Simulation summary

cubic Ir₄Ho₃Ge₁₃ in Pm3̄n | r²SCAN | nearest neighbours (Ir–Ge) 2.49 Å | nearest neighbours (Ge–Ge) 2.59 Å | nearest neighbours (Ho–Ge) 3.11 Å
rhombohedral Bi₂Ag₃K₃ in R3̄m | LDA | lowest optical phonon at the zone centre (negative if imaginary) 51.40 cm⁻¹
triclinic CaVB₂O₆ in P1̄, for T = 300 K | r2SCAN+U | cubic forces at classical thermal displacements percent of harmonic 14 | four phonon percent of heat carrying phonons scattering 4 | tunnelling percent of conductivity 4
monoclinic ZnCd₂Te₃ in Cc, nitrogen incorporated on the tellurium sublattice (N_Te), 4a site at x = 0.12, y = 0.43, z = 0.36, growth conditions giving the lowest defect formation energy | r2SCAN+rVV10 with HSE06 band edges | formation energy with Fermi level at valence band top (charge +1) 3.98 eV | formation energy with Fermi level at valence band top (charge 0) 3.21 eV | formation energy with Fermi level at valence band top (charge -1) 3.27 eV